Calculations on MgRh3B (space group No. 38) with GGA-PBEsol (remark: without LO-TO splitting) yield a highest phonon wavenumber at q = 0 (without LO–TO splitting) of 627 cm^-1. With MACE-MPA-0 (machine-learned potential), we obtain for Sc2HfCu (space group No. 123) (-1% uniaxial deformation along [001]) (remark: without LO-TO splitting) a highest phonon wavenumber at q = 0 (without LO–TO splitting) of 179 cm^-1. Calculations on MgLuCu3Ag (space group No. 160) (at the lattice parameters of MgScCu3Ag) with r2SCAN meta-GGA (remark: without LO-TO splitting) yield a highest phonon wavenumber at q = 0 (without LO–TO splitting) of 290 cm^-1. Calculations on Ga2Al3P3Sb2 (space group R3m) (on the lattice of Ga2Al3P3As2) with SevenNet-l3i5 (machine-learned potential) (remark: without LO-TO splitting) yield a highest phonon wavenumber at q = 0 (without LO–TO splitting) of 424 cm^-1.